DFT results

CoTiVO4 (Cm); DFT (PBEsol); unit-cell volume: 135.8 Å³; number of formula units Z: 2; volume per atom: 9.702 Å³